Calculated properties

Within r2SCAN+rVV10, Al2IrCoO8 (space group Immm) is found to have a unit cell volume (24 atoms) of 221.5 Å³.
Within PBEsol, hexagonal tantalum diboride is found to have a volume of the unit cell of 27.08 Å³ and a number of formula units Z of 1.